bilayer InTeBr by r2SCAN+rVV10 -> work of separation 0.205 J/m2, k$_s$ 11.9 GPa/nm, vdW gap between facing atomic planes 2.427 angstrom
BiP5 in P21/m by DFT-r2SCAN -> N(E$_F$) 0.032 per eV per atom
Hf2TiPd2Ni2Bi4 in Pm, at 8 GPa by DFT-r2SCAN -> mass density 12.31 g cm⁻³, mean nearest-neighbor separation 2.646 angstrom, Bi-site bond distance averaged over the first neighbor shell 2.882 angstrom
WMg$_2$N$_3$ in C2/c by DFT-r2SCAN -> average C$_{abs}$/V of a small sphere in water (λ = 400–700 nm) 9.6 μm² per μm³